First-principles data

γ′-TiCo₃ / MEAM (force field) / unit cell volume (Z = 1): 46.85 Å³
Ca1 Ni1 Sb2 V1 (F222) / r2SCAN meta-GGA / unit cell volume: 440.0 Å³ / number of atoms in the cell: 20